DFT-r2SCAN gives PdSrGe [Pnma] a unit-cell volume (12 atoms) of 262.4 Å³.
DFT-r2SCAN gives ReTiPb2O6 [C2/m] a volume of the unit cell of 249.6 Å³ and a number of atoms in the cell of 20.
r²SCAN+rVV10 gives NiAs-type titanium arsenide [P6_3/mmc] a conventional cell volume of 69.88 Å³ and a number of atoms in the cell of 4.
DFT-r2SCAN gives Rh6ZrSi3P [P-6m2] a volume of the unit cell of 154.0 Å³ and a number of formula units Z of 1.